Q: What does DFT-r2SCAN give for magnesium arsenide (R3̄c, no. 167)?
A: The net magnetic moment μ is 0.00 Bohr magnetons per atom.